At the r²SCAN+rVV10 level, CsAuSnSe3 in C2/m shows a mean Bader charge (Cs) of 0.83 e, a mean Bader charge (Au) of -0.11 e, a mean Bader charge (Sn) of 1.26 e and a mean Bader charge (Se) of -0.66 e.